DFT results

When hexagonal scandium platinum indium germanide (Sc₃PtIn₃Ge₂) (space group P6̄2m, hexagonal) is calculated with r2SCAN meta-GGA, the In 5p orbital occupancy per atom is 2.3, the barycentre of the filled part of the In 5p band referenced to the Fermi energy is -4.24 eV, the Ge 4s orbital occupancy per atom is 1.3, the barycentre of the filled part of the Ge 4s band referenced to the Fermi energy is -9.43 eV, the Ge 4p orbital occupancy per atom is 3.2 and the barycentre of the filled part of the Ge 4p band referenced to the Fermi energy is -3.50 eV. We ran r2SCAN meta-GGA on Ba2AgAu3Ga4 (space group P-4m2) and found that its Ga 4s orbital occupancy per atom is 1.5, its barycentre of the filled part of the Ga 4s band referenced to the Fermi energy is -6.06 eV, its Ga 4p orbital occupancy per atom is 2.5 and its barycentre of the filled part of the Ga 4p band referenced to the Fermi energy is -2.69 eV. When tetragonal Hf₅In₃ intermetallic (space group P4/mmm, tetragonal) is calculated with r2SCAN meta-GGA, the Hf 5d orbital occupancy per atom is 3.0, the barycentre of the filled part of the Hf 5d band referenced to the Fermi energy is -1.81 eV, the In 5s orbital occupancy per atom is 1.0, the barycentre of the filled part of the In 5s band referenced to the Fermi energy is -6.27 eV, the In 5p orbital occupancy per atom is 2.3 and the barycentre of the filled part of the In 5p band referenced to the Fermi energy is -3.06 eV. When cubic Gd₃Ni₆Al₂ intermetallic (space group Im3̄m, cubic) is calculated with r2SCAN meta-GGA, the Gd 5d orbital occupancy per atom is 2.4, the barycentre of the filled part of the Gd 5d band referenced to the Fermi energy is -2.53 eV, the Gd 4f orbital occupancy per atom is 7.1, the barycentre of the filled part of the Gd 4f band referenced to the Fermi energy is -4.99 eV, the Ni 3d orbital occupancy per atom is 8.9 and the barycentre of the filled part of the Ni 3d band referenced to the Fermi energy is -2.04 eV. When monoclinic KSbP₂S₆ (space group P2₁, monoclinic) is calculated with r2SCAN meta-GGA, the S 3p orbital occupancy per atom is 4.6 and the S 3p-band center vs. VBM (occupied states) is -2.11 eV. We ran r2SCAN meta-GGA on SrAuInGa2 (space group Imm2) and found that its Ga 4s orbital occupancy per atom is 1.2, its barycentre of the filled part of the Ga 4s band referenced to the Fermi energy is -6.18 eV, its Ga 4p orbital occupancy per atom is 2.4 and its barycentre of the filled part of the Ga 4p band referenced to the Fermi energy is -2.98 eV. When hexagonal Ti₃NiRh₂Ga₃ intermetallic (space group P6̄2m, hexagonal) is calculated with r2SCAN meta-GGA, the Ti 3d orbital occupancy per atom is 2.8, the barycentre of the filled part of the Ti 3d band referenced to the Fermi energy is -2.13 eV, the Ni 3d orbital occupancy per atom is 8.8, the barycentre of the filled part of the Ni 3d band referenced to the Fermi energy is -2.21 eV, the Rh 4d orbital occupancy per atom is 8.3 and the barycentre of the filled part of the Rh 4d band referenced to the Fermi energy is -3.26 eV. When In3SI7 (space group P3m1) is calculated with r2SCAN+rVV10, the In 5s orbital occupancy per atom is 1.0, the In 5s-band center vs. VBM (occupied states) is -5.57 eV, the In 5p orbital occupancy per atom is 1.6, the S 3p orbital occupancy per atom is 4.6, the S 3p-band center vs. VBM (occupied states) is -1.98 eV and the I 5p orbital occupancy per atom is 5.2. We ran r2SCAN+rVV10 on monoclinic C₁₂H₉FOS₂ (space group P2₁, monoclinic) and found that its S 3p orbital occupancy per atom is 3.7, its S 3p-band center vs. VBM (occupied states) is -3.47 eV, its F 2p orbital occupancy per atom is 5.2 and its F 2p-band center vs. VBM (occupied states) is -6.39 eV. We ran r2SCAN meta-GGA on cubic francium sodium europium fluoride (Fr₂NaEuF₆) (space group Fm3̄m, cubic) and found that its Eu 5d orbital occupancy per atom is 1.1, its Eu 5d-band center vs. VBM (occupied states) is -3.33 eV, its Eu 4f orbital occupancy per atom is 6.1, its Eu 4f-band center vs. VBM (occupied states) is -0.62 eV, its F 2p orbital occupancy per atom is 5.7 and its F 2p-band center vs. VBM (occupied states) is -2.34 eV. We ran r2SCAN meta-GGA on hexagonal Ca₃PdAu₂Sn₃ intermetallic (space group P6̄2m, hexagonal) and found that its Sn 5p orbital occupancy per atom is 3.3 and its barycentre of the filled part of the Sn 5p band referenced to the Fermi energy is -2.62 eV. We ran r2SCAN meta-GGA on orthorhombic Sc₆Rh₂Pd intermetallic (space group Fmmm, orthorhombic) and found that its Sc 3d orbital occupancy per atom is 1.8, its barycentre of the filled part of the Sc 3d band referenced to the Fermi energy is -1.62 eV, its Rh 4d orbital occupancy per atom is 8.5, its barycentre of the filled part of the Rh 4d band referenced to the Fermi energy is -2.74 eV, its Pd 4d orbital occupancy per atom is 9.3 and its barycentre of the filled part of the Pd 4d band referenced to the Fermi energy is -3.77 eV.